Calculated properties

Zr5GeSb3 [P63/mcm], neutral Zr vacancy, site 4d at 1/3 2/3 0, Zr-rich; DFT-r2SCAN; unrelaxed defect formation energy 1.79 eV; change in total magnetization 0.0 Bohr magnetons
hexagonal SrPt₃Al₂ [P6/mmm], neutral vacant Pt site, Pt-rich conditions; DFT-r2SCAN; unrelaxed defect formation energy 2.72 eV; change in total magnetization 0.0 Bohr magnetons
tetragonal Sc₄TaRh₅ [P4/mmm], neutral vacant Rh site, Rh-rich environment, lattice site 2h, frac. coords 0.5 0.5 0.09; DFT-r2SCAN; unrelaxed defect formation energy 2.14 eV; change in total magnetization 0.0 Bohr magnetons
chalcopyrite silver gallium telluride, neutral vacant Ga site, Ga-rich conditions; r²SCAN+rVV10; unrelaxed defect formation energy 3.02 eV